Crystal  Space group  Functional  Unit cell volume (Z = 4) [Å³]
rock-salt YTe  Fm-3m  DFT-PBE  234.8